DFT results

With r2SCAN meta-GGA, we obtain for bismuth phosphide (P63mc, hexagonal) a density ρ of 7.06 g/cm3, an energy relative to competing phases of 126 meV atom⁻¹, a cohesive energy per atom of 2.71 eV per atom and a N(EF) of 0.10 per eV per atom.
With r2SCAN+rVV10, we obtain for Cu8Cs3Se8 (Cm, monoclinic) (without spin polarization) a density ρ of 5.52 g/cm3, a cohesive energy per atom of 3.53 eV per atom and a N(EF) of 0.639 per eV per atom.
With r2SCAN meta-GGA, we obtain for Rh3ScSi7 (R-3c, rhombohedral) a density ρ of 5.69 g/cm3, an energy relative to competing phases of 2 meV atom⁻¹, a cohesive energy per atom of 5.48 eV per atom and a N(EF) of 0.13 per eV per atom. Experiment gives it a density of 5.706 g/cm³ (from lattice constants, X-ray diffraction).
With r2SCAN+rVV10, we obtain for GeBrCl (Pnma, orthorhombic) a density ρ of 3.54 g/cm3, an energy relative to competing phases of 52 meV atom⁻¹ and a cohesive energy per atom of 3.00 eV per atom.
Calculations on Li2GeO3 (Pnma) with r2SCAN meta-GGA yield a density ρ of 3.49 g/cm3, an energy relative to competing phases of 12 meV atom⁻¹ and a cohesive energy per atom of 4.71 eV per atom. When Li2GeO3 (Cmc21) is measured, the density is 3.53 g/cm³ (294 K).
With DFT (PBEsol), we obtain for α-sodium manganese dioxide (C2/m, monoclinic) a density ρ of 4.28 g/cm3. In the lab, NaMnO2 (β, Pmmn) shows a density of 4.2 g/cm³.
With r2SCAN meta-GGA, we obtain for Mo2VP3 (P-6m2, hexagonal) a density ρ of 6.62 g/cm3, an energy relative to competing phases of 18 meV atom⁻¹, a cohesive energy per atom of 5.11 eV per atom and a N(EF) of 0.56 per eV per atom.
With r2SCAN+U, we obtain for B1 potassium fluoride a density ρ of 2.57 g/cm3. Experimentally, KF (Fm-3m) has a density of 2.48 g/cm³ (cubic, 298 K).
With rev-vdW-DF2, we obtain for La2GeI2 (R-3m, rhombohedral) a density ρ of 5.42 g/cm3 and an energy relative to competing phases of -10 meV atom⁻¹.
With r2SCAN meta-GGA, we obtain for Ir3SrLi6 (P-62m, hexagonal) a density ρ of 5.86 g/cm3, a cohesive energy per atom of 3.35 eV per atom and a N(EF) of 0.666 per eV per atom.
Calculations on AlCl2F (Immm, orthorhombic) with r2SCAN+rVV10 yield a density ρ of 2.71 g/cm3, an energy relative to competing phases of 22 meV atom⁻¹ and a cohesive energy per atom of 4.32 eV per atom.
With r2SCAN meta-GGA, we obtain for NbBaKO4 (Pna21, orthorhombic) a density ρ of 4.20 g/cm3, an energy relative to competing phases of 7 meV atom⁻¹ and a cohesive energy per atom of 5.83 eV per atom.
With r2SCAN+rVV10, we obtain for CsPaO3 (C2/m) a density ρ of 6.33 g/cm3, an energy relative to competing phases of 83 meV atom⁻¹ and a cohesive energy per atom of 6.51 eV per atom.
With r2SCAN meta-GGA, we obtain for AlFeU (P-62m, hexagonal) a density ρ of 10.29 g/cm3, an energy relative to competing phases of 126 meV atom⁻¹, a cohesive energy per atom of 4.67 eV per atom and a N(EF) of 1.34 per eV per atom.
Calculations on OsNa2SbO6 (P-1, triclinic) with r2SCAN meta-GGA yield a density ρ of 6.65 g/cm3, an energy relative to competing phases of 60 meV atom⁻¹ and a cohesive energy per atom of 4.54 eV per atom.
Calculations on GaAu2Li (Fm-3m, cubic) with r2SCAN meta-GGA yield a density ρ of 12.60 g/cm3, a cohesive energy per atom of 3.23 eV per atom and a N(EF) of 0.25 per eV per atom.